{"compound": "trigonal GeBr2", "space_group": "#164", "method": "rVV10", "calculated band gap [eV]": 2.00}
{"compound": "monoclinic LaGdCl3", "space_group": "#12", "method": "hybrid DFT (HSE06)", "calculated band gap [eV]": 0.81}
{"compound": "orthorhombic ZrPdAu2", "space_group": "#59", "method": "DFT (r2SCAN)", "calculated band gap [eV]": 0.00}
{"compound": "orthorhombic SrYb2O4", "space_group": "#62", "method": "hybrid DFT (HSE06)", "calculated band gap [eV]": 4.54}